Al2Se3 (Cc), Se on Al's site, site 4a at 0 0.07 0, in the growth that favours it most by r2SCAN with HSE06 band edges (remark: further charges may be stable) => formation energy in the 0 charge state with the Fermi level at the valence band maximum 1.42 eV, formation energy in the -1 charge state with the Fermi level at the valence band maximum 2.31 eV, formation energy in the -2 charge state with the Fermi level at the valence band maximum 4.30 eV, formation energy in the -3 charge state with the Fermi level at the valence band maximum 6.09 eV
silver indium sulfide (No. 33), S interstitial (S$_{\mathrm{i}}$), at the chemical potential limit most favorable to the defect by r2SCAN with HSE06 band edges => formation energy in the +1 charge state with the Fermi level at the valence band maximum 0.84 eV, formation energy in the 0 charge state with the Fermi level at the valence band maximum 1.29 eV, formation energy in the -1 charge state with the Fermi level at the valence band maximum 3.40 eV, formation energy in the -2 charge state with the Fermi level at the valence band maximum 4.80 eV
GaAgSiSe$_{4}$ (No. 82), Se vacancy (V$_{\mathrm{Se}}$), at the chemical potential limit most favorable to the defect by r2SCAN+rVV10 with HSE06 band edges => formation energy in the +2 charge state with the Fermi level at the valence band maximum 0.66 eV, formation energy in the +1 charge state with the Fermi level at the valence band maximum 1.70 eV, formation energy in the 0 charge state with the Fermi level at the valence band maximum 1.49 eV, formation energy in the -1 charge state with the Fermi level at the valence band maximum 2.97 eV, formation energy in the -2 charge state with the Fermi level at the valence band maximum 4.96 eV
Ba2SrWO6 (R-3), interstitial H, in the growth that favours it most by r2SCAN with HSE06 band edges => formation energy in the +1 charge state with the Fermi level at the valence band maximum -2.07 eV, formation energy in the 0 charge state with the Fermi level at the valence band maximum 1.83 eV, formation energy in the -1 charge state with the Fermi level at the valence band maximum 6.16 eV
SnTiCa$_{2}$Si$_{2}$O$_{10}$ (No. 2), O vacancy (V$_{\mathrm{O}}$), 2i site, fractional coordinates 0.27, 0.39, 0.6, growth regime where this defect forms most readily by r2SCAN with HSE06 band edges (remark: further charges may be stable) => formation energy in the +2 charge state with the Fermi level at the valence band maximum -4.69 eV, formation energy in the +1 charge state with the Fermi level at the valence band maximum -0.73 eV, formation energy in the 0 charge state with the Fermi level at the valence band maximum 2.51 eV
ordered Hg$_{0.125}$Cd$_{0.875}$Te (No. 216), Cd-site In (In$_{\mathrm{Cd}}$), 24g (0.0, 0.25, 0.25), in the defect's most favourable growth limit by r2SCAN+rVV10 with HSE06 band edges => formation energy in the +1 charge state with the Fermi level at the valence band maximum -0.61 eV, formation energy in the 0 charge state with the Fermi level at the valence band maximum 0.66 eV, formation energy in the -1 charge state with the Fermi level at the valence band maximum 2.65 eV
ZnMgLa$_{2}$Te$_{5}$ (No. 36), La-site Ca (Ca$_{\mathrm{La}}$), 4a site, fractional coordinates 0, 0.11, 0, growth limit where the defect forms most readily by r2SCAN+rVV10 with HSE06 band edges => formation energy in the 0 charge state with the Fermi level at the valence band maximum 1.10 eV, formation energy in the -1 charge state with the Fermi level at the valence band maximum 1.12 eV
MgLi$_{2}$Br$_{4}$ (No. 65), Mg-site Cu (Cu$_{\mathrm{Mg}}$), at the chemical potential limit most favorable to the defect by r2SCAN with HSE06 band edges => formation energy in the +1 charge state with the Fermi level at the valence band maximum 0.17 eV, formation energy in the 0 charge state with the Fermi level at the valence band maximum 1.15 eV, formation energy in the -1 charge state with the Fermi level at the valence band maximum 3.67 eV, formation energy in the -2 charge state with the Fermi level at the valence band maximum 9.87 eV, formation energy in the -3 charge state with the Fermi level at the valence band maximum 14.81 eV
HgBeSe2 (I-42d), Li on Hg's site, in the growth that favours it most by r2SCAN with HSE06 band edges (remark: further charges may be stable) => formation energy in the -1 charge state with the Fermi level at the valence band maximum 0.80 eV
β-gallium oxide, Ga interstitial (Ga$_{\mathrm{i}}$), at the chemical potential limit most favorable to the defect by r2SCAN with HSE06 band edges => formation energy in the +3 charge state with the Fermi level at the valence band maximum -5.85 eV
Cu$_{2}$CaS$_{2}$ (No. 164), Cu-site Mg (Mg$_{\mathrm{Cu}}$), at the chemical potential limit most favorable to the defect by r2SCAN with HSE06 band edges => formation energy in the +1 charge state with the Fermi level at the valence band maximum 0.35 eV, formation energy in the 0 charge state with the Fermi level at the valence band maximum 2.75 eV
Bi$_{2}$PdRuHf$_{2}$ (No. 122), Bi-site C (C$_{\mathrm{Bi}}$), at the chemical potential limit most favorable to the defect by r2SCAN with HSE06 band edges (remark: further charges may be stable) => formation energy in the +3 charge state with the Fermi level at the valence band maximum 6.24 eV, formation energy in the +2 charge state with the Fermi level at the valence band maximum 6.19 eV, formation energy in the +1 charge state with the Fermi level at the valence band maximum 6.36 eV, formation energy in the 0 charge state with the Fermi level at the valence band maximum 6.81 eV
Be$_{2}$GeSiAs$_{4}$ (No. 82), Be-site Li (Li$_{\mathrm{Be}}$), growth environment most conducive to this defect, lattice site 2c (0, 0.5, 0.25) by r2SCAN with HSE06 band edges => formation energy in the 0 charge state with the Fermi level at the valence band maximum 1.30 eV, formation energy in the -1 charge state with the Fermi level at the valence band maximum 1.34 eV
scheelite calcium tungstate, W interstitial (W$_{\mathrm{i}}$), at the chemical potential limit most favorable to the defect by r2SCAN with HSE06 band edges (remark: further charges may be stable) => formation energy in the +4 charge state with the Fermi level at the valence band maximum -7.43 eV, formation energy in the +3 charge state with the Fermi level at the valence band maximum -5.34 eV, formation energy in the +2 charge state with the Fermi level at the valence band maximum -3.02 eV, formation energy in the 0 charge state with the Fermi level at the valence band maximum 4.31 eV
ordered Hg$_{0.25}$Zn$_{0.75}$Se (No. 31), Se interstitial (Se$_{\mathrm{i}}$), at the chemical potential limit most favorable to the defect by r2SCAN+rVV10 with HSE06 band edges => formation energy in the +2 charge state with the Fermi level at the valence band maximum 1.44 eV, formation energy in the +1 charge state with the Fermi level at the valence band maximum 1.34 eV, formation energy in the 0 charge state with the Fermi level at the valence band maximum 1.69 eV, formation energy in the -1 charge state with the Fermi level at the valence band maximum 4.34 eV
ordered Cd$_{0.5}$Zn$_{0.5}$Te (No. 115), Cd-site In (In$_{\mathrm{Cd}}$), at the chemical potential limit most favorable to the defect by r2SCAN+rVV10 with HSE06 band edges => formation energy in the +1 charge state with the Fermi level at the valence band maximum -0.71 eV, formation energy in the -1 charge state with the Fermi level at the valence band maximum 2.77 eV
Sr2MgBiSb (Cmc21), Bi on Sb's site, in the growth that favours it most by r2SCAN+rVV10 with HSE06 band edges => formation energy in the 0 charge state with the Fermi level at the valence band maximum 0.08 eV
BaSi2O2N2 (Pbcn), Ba vacancy, in the growth that favours it most by r2SCAN with HSE06 band edges (remark: further charges may be stable) => formation energy in the -1 charge state with the Fermi level at the valence band maximum 5.78 eV, formation energy in the -2 charge state with the Fermi level at the valence band maximum 6.73 eV
BiRuSe (P21/c), interstitial H, in the growth that favours it most by r2SCAN with HSE06 band edges => formation energy in the +1 charge state with the Fermi level at the valence band maximum 0.73 eV, formation energy in the 0 charge state with the Fermi level at the valence band maximum 1.67 eV
tetragonal double perovskite barium yttrium tantalate, O vacancy (V$_{\mathrm{O}}$), at (0, 0, 0.26), Wyckoff 4e, for the growth condition that minimizes the defect's E$_{f}$ by r2SCAN with HSE06 band edges (remark: further charges may be stable) => formation energy in the +2 charge state with the Fermi level at the valence band maximum -6.44 eV, formation energy in the +1 charge state with the Fermi level at the valence band maximum -2.94 eV, formation energy in the 0 charge state with the Fermi level at the valence band maximum 1.37 eV
magnesium metaphosphate (No. 15), O-site Cl (Cl$_{\mathrm{O}}$), Wyckoff site 8f, x = 0.03, y = 0.38, z = 0.4, optimal growth conditions for forming this defect by r2SCAN with HSE06 band edges => formation energy in the +1 charge state with the Fermi level at the valence band maximum -1.93 eV, formation energy in the 0 charge state with the Fermi level at the valence band maximum 3.27 eV, formation energy in the -1 charge state with the Fermi level at the valence band maximum 8.20 eV
chalcopyrite zinc tin nitride, Zn antisite on the Sn site (Zn$_{\mathrm{Sn}}$), assuming phase equilibrium with the bulk decomposition products by r2SCAN with HSE06 band edges => formation energy in the -2 charge state with the Fermi level at the valence band maximum 4.59 eV
4H-silicon carbide (No. 186), Si-site La (La$_{\mathrm{Si}}$), 2a site, fractional coordinates 0, 0, 0, growth limit where the defect forms most readily by r2SCAN with HSE06 band edges => formation energy in the +3 charge state with the Fermi level at the valence band maximum 5.33 eV, formation energy in the +2 charge state with the Fermi level at the valence band maximum 5.17 eV, formation energy in the +1 charge state with the Fermi level at the valence band maximum 5.51 eV, formation energy in the 0 charge state with the Fermi level at the valence band maximum 6.27 eV, formation energy in the -1 charge state with the Fermi level at the valence band maximum 7.58 eV
γ-calcium orthogermanate, Ge interstitial (Ge$_{\mathrm{i}}$), at the chemical potential limit most favorable to the defect by r2SCAN with HSE06 band edges (remark: further charges may be stable) => formation energy in the +4 charge state with the Fermi level at the valence band maximum -6.37 eV, formation energy in the +3 charge state with the Fermi level at the valence band maximum -4.61 eV, formation energy in the +2 charge state with the Fermi level at the valence band maximum -2.88 eV, formation energy in the 0 charge state with the Fermi level at the valence band maximum 4.27 eV
ordered CdTe$_{0.25}$Se$_{0.75}$ (No. 215), Cd-site Co (Co$_{\mathrm{Cd}}$), at the chemical potential limit most favorable to the defect by r2SCAN+rVV10 with HSE06 band edges => formation energy in the +2 charge state with the Fermi level at the valence band maximum 1.17 eV, formation energy in the +1 charge state with the Fermi level at the valence band maximum 0.52 eV, formation energy in the 0 charge state with the Fermi level at the valence band maximum 0.35 eV, formation energy in the -1 charge state with the Fermi level at the valence band maximum 2.18 eV
wollastonite (calcium metasilicate) (No. 2), O vacancy (V$_{\mathrm{O}}$), 2i site, fractional coordinates 0.24, 0.63, 0.52, growth regime where this defect forms most readily by r2SCAN with HSE06 band edges => formation energy in the +2 charge state with the Fermi level at the valence band maximum -5.08 eV, formation energy in the +1 charge state with the Fermi level at the valence band maximum -1.49 eV, formation energy in the 0 charge state with the Fermi level at the valence band maximum 1.30 eV, formation energy in the -1 charge state with the Fermi level at the valence band maximum 7.75 eV, formation energy in the -2 charge state with the Fermi level at the valence band maximum 14.91 eV
zinc-blende magnesium selenide, Mg vacancy (V$_{\mathrm{Mg}}$), at the chemical potential limit most favorable to the defect by r2SCAN+rVV10 with HSE06 band edges (remark: further charges may be stable) => formation energy in the +3 charge state with the Fermi level at the valence band maximum 1.19 eV, formation energy in the +2 charge state with the Fermi level at the valence band maximum 0.97 eV, formation energy in the 0 charge state with the Fermi level at the valence band maximum 3.10 eV, formation energy in the -1 charge state with the Fermi level at the valence band maximum 3.65 eV, formation energy in the -2 charge state with the Fermi level at the valence band maximum 5.96 eV
SrCaF4 (R-3m), F vacancy, site 6c at 0 0 0.13, in the growth that favours it most by r2SCAN with HSE06 band edges => formation energy in the +1 charge state with the Fermi level at the valence band maximum -6.94 eV, formation energy in the 0 charge state with the Fermi level at the valence band maximum 0.58 eV, formation energy in the -1 charge state with the Fermi level at the valence band maximum 9.06 eV
MgCdSi2As4 (I-4), Al on Si's site, site 2b at 0 0 0.5, in the growth that favours it most by r2SCAN with HSE06 band edges => formation energy in the +1 charge state with the Fermi level at the valence band maximum 1.49 eV, formation energy in the 0 charge state with the Fermi level at the valence band maximum 1.08 eV, formation energy in the -1 charge state with the Fermi level at the valence band maximum 1.11 eV
Cu2In2SeS3 (C2), Cu on In's site, in the growth that favours it most by r2SCAN with HSE06 band edges => formation energy in the -2 charge state with the Fermi level at the valence band maximum 2.11 eV
Al$_{2}$CS (No. 122), S interstitial (S$_{\mathrm{i}}$), at the chemical potential limit most favorable to the defect by r2SCAN with HSE06 band edges => formation energy in the +1 charge state with the Fermi level at the valence band maximum 4.17 eV, formation energy in the 0 charge state with the Fermi level at the valence band maximum 5.68 eV, formation energy in the -1 charge state with the Fermi level at the valence band maximum 9.04 eV
double perovskite InBa$_{2}$SbO$_{6}$, Ba-site K (K$_{\mathrm{Ba}}$), at the chemical potential limit most favorable to the defect by r2SCAN with HSE06 band edges (remark: further charges may be stable) => formation energy in the +1 charge state with the Fermi level at the valence band maximum 2.04 eV, formation energy in the 0 charge state with the Fermi level at the valence band maximum 1.66 eV, formation energy in the -1 charge state with the Fermi level at the valence band maximum 2.24 eV